Simulation summary

Formula; Space group; System; Functional; Result
La-Ni-In compound LaNi₂In₂; I4/mmm; -; DFT (r2SCAN); "density 7.69 g/cm³; energy above the lowest-energy combination of other phases 131 meV per atom; cohesion energy 3.92 eV/atom; DOS at the Fermi level 0.97 per eV per atom"
lithium copper oxide (Li₃Cu₂O₄); C2/m; -; DFT (r2SCAN); calculated direct band gap 0.33 eV
rubidium tin fluoride (RbSnF₃); Pmmn; -; r²SCAN+rVV10; "density 4.19 g/cm³; energy above the lowest-energy combination of other phases 17 meV per atom; cohesion energy 4.12 eV/atom"
Nb-Ir compound NbIr; P4/mmm; -; DFT (r2SCAN); formation enthalpy -0.58 eV/atom
rubidium gold bromide (RbAuBr₃); I4/mmm; -; r²SCAN+rVV10; magnetic moment per atom 0.00 Bohr magnetons per atom
Zn2PI; R3m; sheet, 3 layers; PBE+D3(BJ); energy of cleavage 0.34 J/m2
lithium oxide (Li₂O); Fm3̄m; ε_biax = +2% in the (001) plane; PET-OMAD-S (machine-learned potential); "E(ε) − E(0) 4.223 meV per atom; mean biaxial stress (tension positive) 4.102 GPa"
magnesium cobalt germanide (MgCo₄Ge₃); R3; -; DFT (r2SCAN); "density 8.00 g/cm³; cohesion energy 4.07 eV/atom; DOS at the Fermi level 0.318 per eV per atom"
zirconium tantalum niobium nitride (ZrTa₂Nb₃N₆); Amm2; -; PET-OMat-S (machine-learned potential); "Voigt–Reuss–Hill shear modulus 162.9 GPa; VRH Young's modulus 416.7 GPa; Poisson's ratio (Hill) 0.279"
P2O2F4; P21; -; r²SCAN+D4; "density 2.35 g/cm³; energy above the lowest-energy combination of other phases 48 meV per atom"
calcium magnesium thallium germanide (CaMg₄Tl₂Ge); P4/mmm; -; DFT (r2SCAN); formation enthalpy -0.26 eV/atom
zinc thorium nitride (ZnThN₂); R3̄m; -; r²SCAN+rVV10; magnetic moment per atom 0.00 Bohr magnetons per atom